Cu2BeGeS4 (#82), gap: HSE06, wavelength: 589, thickness: 500 / r²SCAN with independent particles and HSE06's gap, at long wavelengths / long-wavelength refractive index (IPA): 2.611 / independent-particle birefringence Δn in the long-wavelength limit: 0.019
CdAlSbTe (#31), gap: own, wavelength: 589, thickness: 500 / r²SCAN with independent particles and HSEsol's gap, at long wavelengths / long-wavelength refractive index (IPA): 2.944 / independent-particle birefringence Δn in the long-wavelength limit: 0.044